DFT results

C12H16CoN2O8 [Imm2] | r2SCAN+rVV10 (remark: without LO-TO splitting) | highest zone-center phonon 3380 cm-1
CaCoPtSi2 [I-4m2] | PBEsol | elastic constant C13 110.1 GPa | elastic constant C33 217.2 GPa | elastic constant C44 84.17 GPa | largest spin moment on one atom 0.263 μB | Poisson's ratio (Hill average) 0.276 | longitudinal speed of sound in a polycrystal 5.256 km/s
C12H12GdNaO12 [C2221] | HSE06 | calculated band gap 3.8 eV
SrY5 [Cm] | r2SCAN | states at the Fermi level 0.99 per eV per atom
orthorhombic GeTe (germanium(II) telluride) [#62] | r2SCAN+SOC (remark: The undoped crystal's own electrons and holes change the coefficient by 10 μV/K or more up to 10¹⁹ per cm³ at 600 K and up to 10²⁰ at 900 K, and the second set's often at heavier doping and lower temperature too. Those values, of which some even have their sign reversed, hang on the gap, and on giving electrons and holes the same relaxation time. r2SCAN usually makes a gap too narrow. HSE06 gives these bands a gap of 0.48 eV) | undoped conductivity over relaxation time (c, 300 K) 0.012 ×10¹⁸ per Ω m s | undoped conductivity over relaxation time (c, 600 K) 0.42 ×10¹⁸ per Ω m s | undoped conductivity over relaxation time (c, 900 K) 1.6 ×10¹⁸ per Ω m s
monoclinic La3Pd7As4 [#12] | r2SCAN | plasma frequency 2.35 eV | rms Fermi velocity 3.70 ×10⁵ m/s | resistivity times mean free path 36.9 ×10⁻¹⁶ Ω m² | lowest plasma frequency 1.52 eV | highest plasma frequency 3.02 eV | resistivity times mean free path along best axis 24.0 ×10⁻¹⁶ Ω m²
KPuO2(CO3) [P63/mmc], at 300 K | r2SCAN | median speed (heat carriers along the best direction) 1.9 km/s | median lifetime (heat carriers along the best direction) 5.2 ps
tetragonal Sr2Pt7AlP3 [#119] | r2SCAN | reflectance (450 nm) 46 % | reflectance (550 nm) 53 % | reflectance (633 nm) 55 % | reflectance (650 nm) 55 %
orthorhombic YCuSnS3 [#40] | HSE06 | electronic permittivity 7.44 | refractive index 2.73 | birefringence 0.099 | reflectance below the gap 0.215 | electronic polarisability 21.6 Å³ per formula unit
tetragonal K2NaGeOF5 [#107] | PBEsol | hole mass (harmonic mean over directions) 2.473 m_e
monoclinic BaAlTaO5 [#15], electrons | HSE06+SOC | Seebeck coefficient at 600 K (doping 1e+18 per cm³) -760 μV/K | Seebeck coefficient at 600 K (doping 1e+19 per cm³) -562 μV/K | Seebeck coefficient at 600 K (doping 1e+20 per cm³) -363 μV/K | Seebeck coefficient at 600 K (doping 1e+21 per cm³) -161 μV/K
Ti5TaCo6 [Cmmm] | r2SCAN | states at Fermi level with spin-orbit coupling 0.68 per eV per atom | cohesive energy with spin-orbit coupling 5.24 eV/atom
orthorhombic C10H4AgN2S8 [#58] | r2SCAN+rVV10 | mean Bader basin volume (Ag) 21.6 Å³ | mean Bader basin volume (C) 10.4 Å³ | mean Bader basin volume (N) 20.2 Å³ | mean Bader basin volume (H) 5.1 Å³ | mean Bader basin volume (S) 22.1 Å³
trigonal B3As2Sb [#156], -2.25% biaxial strain in the (10-10) plane | PBEsol | calculated smallest direct gap 1.421 eV
orthorhombic YFeGa [#74], neutral Y vacancy (VY) | r2SCAN | change of the net moment by a vacancy 0.20 μB
Ia-3 In2O3(110) with a P6/mmm YSi2(10-10) overlayer | r2SCAN+rVV10 with HSE06 band edges (remark: this method failed a lab check: a barrier's change between two metals on one substrate) | electron barrier -0.44 eV | hole barrier 3.04 eV